Computed values

- KBiTe (P-3m1): optB86b-vdW ρ_calc 4.69 g/cm3, energy above the lowest-energy combination of other phases 168 meV/atom, density of states at the Fermi level 0.02 per eV per atom
- BiCdS2Br (C2/m, #12), evaluated at temperature T = 300 K: DFT-r2SCAN cubic-to-harmonic force ratio in percent at classical thermal displacements 20, four-phonon scattering as a percentage of all scattering of heat-carrying phonons 13, tunnelling contribution as a percentage of thermal conductivity 20
- Ag3SiS4 (I-42m): DFT-r2SCAN shear modulus μ 13.2 GPa, Young's modulus E 37.2 GPa, Poisson's ratio 0.40, ρ_calc 4.59 g/cm3, bulk modulus 63.6 GPa, universal elastic anisotropy (AU) 0.95
- Sc4PdGa3 (Pmm2, #25): DFT-r2SCAN stiffness coefficient c11 103 GPa, stiffness coefficient c12 79.8 GPa, stiffness coefficient c13 57.9 GPa, stiffness coefficient c22 147 GPa, stiffness coefficient c23 57.1 GPa, stiffness coefficient c33 174 GPa
- TaCo9Al2 (P4/mmm, #123): DFT-r2SCAN volume-normalised absorption cross-section of a small spherical particle in water over 400–700 nm 13 μm²/μm³, volume-normalised absorption cross-section of a small spherical particle in water over 700–1350 nm 4.7 μm²/μm³
- YRuAl11 (C2/m, #12): DFT-r2SCAN stiffness coefficient c44 50.0 GPa, stiffness coefficient c55 55.5 GPa, stiffness coefficient c66 52.1 GPa, stiffness coefficient c15 -0.6 GPa, stiffness coefficient c25 -11.0 GPa, stiffness coefficient c35 2.2 GPa
- amorphous Si72Y28 oxynitride with 48% N: r2SCAN+rVV10 (remark: a learned potential made the glass) amorphous limit of thermal conductivity (Cahill–Pohl) at room temperature 1.2 W m⁻¹ K⁻¹, Cahill-Pohl lower limit to the thermal conductivity at high T 1.5 W m⁻¹ K⁻¹, longitudinal acoustic velocity 7.05 km s⁻¹, transverse sound velocity vt 3.93 km s⁻¹
- Ca2MgPt3Zn4 (P-4m2, #115): DFT-r2SCAN DOS at the Fermi level (SOC included) 0.36 per eV per atom, E_coh with spin-orbit coupling 3.38 eV/atom
- Hf2Ru5B2Sb (P4/mbm): DFT-r2SCAN free-carrier plasma energy without interband screening 2.70 eV, unscreened plasma energy (minimum over polarisation directions) 1.53 eV, lowest plasmon energy 23.08 eV, solar absorptance αs (opaque) 52 %, visible transmittance T_vis at a film thickness of 10 nm 20 %, energy width ΔE of the hyperbolic window 0.00 eV
- IrPtGe6S2 (P-1, #2): DFT-r2SCAN stiffness coefficient c45 -1.9 GPa, stiffness coefficient c46 -3.3 GPa, stiffness coefficient c56 8.7 GPa
- (01-120)-oriented CdGa4Sb4Se surface (R3m, #160), outermost layer CdGa4Sb4, subsurface Se, from the bulk band edges: r2SCAN+rVV10 surface electron affinity (EA) 4.3 eV
- PtAlSbO6 (P4_2nm, #102): DFT-r2SCAN magnetization M 0.0 μ_B/atom